Laboratory data

formula	Sommerfeld coefficient (lab-measured) [mJ/(mol K²)]
LaPt4Ge12 (filled skutterudite)	76
W2B	5.19
Ti0.2Ta0.8S2 (linear fit; points deviate upward at low T)	1.401
PrBa2Cu2.88Ga0.12O6.9 (linear term fitted below Pr magnetic ordering, 0.6 to 5 K)	146